Computed values

* xenotime YPO4 (I41/amd, #141), neutral yttrium vacancy, at the Y-rich extreme: DFT-r2SCAN formation energy E_f 17.02 eV
* NiBiAsO5 (P-1), neutral Ni-on-As antisite, 32-atom cell, from the pure elements: TM (remark: doubtful: it includes the strain energy of another functional's geometry) formation energy E_f 4.12 eV
* RhPt2Cu5 (I4/mmm, #139), neutral rhodium-on-copper antisite (next to 6 Cu, 4 Pt and 2 Rh), vs. pure elements, 32 atoms/cell: DFT-HSE06 (remark: doubtful: it includes the strain energy of another functional's geometry) formation energy E_f 0.09 eV
* ordered Hf0.5Ti1.5C (P-3m1, #164), neutral carbon vacancy (next to 2 Hf and 4 Ti), vs. pure elements, 36 atoms/cell: PET-OMAD-S (machine-learned potential) formation energy E_f 2.80 eV
* Cu2MgO3 (Pmmn, #59), neutral oxygen vacancy, Wyckoff position 4e at (0.25, 0.1, 0.89), O-rich limit: DFT-r2SCAN formation energy E_f 3.11 eV
* IrRhIn2 (P4/mmm), neutral In-on-Rh antisite, 32-atom cell, from the pure elements: PET-MAD-S 1.6 (machine-learned potential) formation energy E_f 2.03 eV
* La2FeGaO6 (P21/c, #14), neutral oxygen vacancy, at the O-rich extreme: DFT-r2SCAN formation energy E_f 4.92 eV
* GaAl5P6 (P-4m2), neutral P vacancy (site 2 of 3), 48-atom cell, from the pure elements: TPSS (remark: doubtful: it includes the strain energy of another functional's geometry) formation energy E_f 4.32 eV
* ZnSnSb2 (I-42d, #122), neutral zinc vacancy, at the Zn-rich extreme: r2SCAN+rVV10 formation energy E_f 1.22 eV
* Sc6AsSe5 (C2/m, #12), neutral selenium vacancy, at the Se-rich extreme: DFT-r2SCAN formation energy E_f 4.18 eV
* ordered Mg0.375Zn0.625S0.625Se0.375 (P3m1, #156), neutral selenium vacancy (site 1 of 3), vs. pure elements, 64 atoms/cell: r2SCAN+SOC (remark: doubtful: it includes the strain energy of another functional's geometry) formation energy E_f 3.84 eV
* ordered GaP0.25As0.75 (Cm, #8), neutral arsenic-on-gallium antisite (site 1 of 8), vs. pure elements, 32 atoms/cell: DFT-HSE06 (remark: doubtful: it includes the strain energy of another functional's geometry) formation energy E_f 2.67 eV
* GeNb3O6 (P63/mcm, #193), neutral germanium vacancy, at the Ge-rich extreme: DFT-r2SCAN (remark: Another defect let the crystal relax to a form that is 14 meV per atom lower, so the crystal is unstable at 0 K, and these numbers are for the undistorted form) formation energy E_f 0.29 eV
* Sc2CoSnO6 (R3, #146), neutral oxygen vacancy (site 2 of 2), vs. pure elements, 40 atoms/cell: DFT-r2SCAN formation energy E_f 5.28 eV
* CaAg11Zn (C2/m, #12), neutral silver vacancy, 8j site at (0.17, 0.18, 0.35), Ag-rich conditions: DFT-r2SCAN formation energy E_f 0.67 eV
* Hf3SnO8 (C2/m, #12), neutral hafnium vacancy (site 1 of 2), vs. pure elements, 36 atoms/cell: SevenNet-0 (machine-learned potential) formation energy E_f 16.86 eV